DFT results

We ran r²SCAN+rVV10 on Bi$_3$AsSe$_2$ (#15) and found that its permittivity at 633 nm (ε1) is -20 and its permittivity at 633 nm (ε2) is 42.
When amorphous Si$_{58}$N$_{42}$ (ρ = 2.717 g/cm³) is calculated with r²SCAN+rVV10 (remark: a learned potential made the glass), the harmonic heat capacity (100 K) is 0.200 J/(g K), the harmonic heat capacity (150 K) is 0.361 J/(g K), the harmonic heat capacity (200 K) is 0.502 J/(g K), the harmonic heat capacity (250 K) is 0.617 J/(g K), the harmonic heat capacity (300 K) is 0.709 J/(g K) and the harmonic heat capacity (400 K) is 0.840 J/(g K).
We ran r2SCAN on Y$_3$RuGa$_3$Si$_2$ (#189) and found that its volume is 19.3 Å³/atom.
When K on Ba's site in Ba2AsSe3Br (Pnma) (site 4c at 0.13 0.25 0.14) is calculated with r²SCAN+rVV10 with HSE06 band edges (remark: further charges may be stable), the transition level above valence band (0/-1) is 0.47 eV and the transition level below conduction band (0/-1) is 2.12 eV.
We ran r2SCAN on Mg$_2$Pd$_8$Zn (#123) and found that its formation energy is -0.38 eV/atom.
We ran r2SCAN on Li$_3$GeS$_2$ (#166) and found that its density is 2.46 g/cm³, its energy above competing phases is 29 meV/atom and its cohesive energy is 3.59 eV/atom.
When YNi$_4$Zn (#216) is calculated with r2SCAN, the colour CIELAB (L*) is 83, the colour CIELAB (a*) is 0.00, the colour CIELAB (b*) is 15 and the colour CIELAB (C*) is 15.
We ran LDA on the (100) surface of rutile VO2 (P42/mnm) (9.1 Å film) and found that its density of states within about 0.2 eV of the Fermi level is 0.514 states/eV per atom, its spin polarisation near the Fermi level is 73.39 % and its largest spin moment on one atom is 1.500 μB.